1. FeCo$_{5}$Ni$_{12}$ intermetallic (Cmmm, No. 65), (100) surface, 10.4 Å thin film: DFT (r2SCAN) surface energy σ 2.6 J/m²
2. Hf$_{4}$O (hafnium oxide) (Fdd2, No. 43), (010) surface, 13.9 Å thin film: MACE-MPA-0 (machine-learned potential) surface energy σ 2.2 J/m²
3. Sc$_{3}$SnN$_{2}$ (scandium tin nitride) (P6$_{3}$/mmc, No. 194), (20-23) surface: DFT (r2SCAN) surface energy σ 1.5 J/m²
4. Cs$_{2}$LaNdSe$_{4}$ (cesium lanthanum neodymium selenide) (P2/m, No. 10), (111) surface: r²SCAN+rVV10 surface energy σ 0.4 J/m²
5. TmS$_{2}$ (thulium sulfide) (P4/nmm, No. 129), (112) surface: r²SCAN+rVV10 (remark: perhaps lowered by a distortion) surface energy σ 0.8 J/m²
6. CuGa$_{3}$O$_{6}$ (copper gallium oxide) (Cm, No. 8), (40-1) surface: r²SCAN+U (remark: may be polar) surface energy σ 1.1 J/m²
7. La2Zn2O5 (C2/c), (021) surface: DFT (r2SCAN) surface energy σ 0.9 J/m²
8. Cu$_{2}$MnAl Heusler alloy (331) surface (Fm-3m, No. 225): DFT (r2SCAN) surface energy σ 1.7 J/m²